Within r2SCAN, CaY2HfSe6 (C2/m) is found to have a volume of 28.6 Å³ per atom.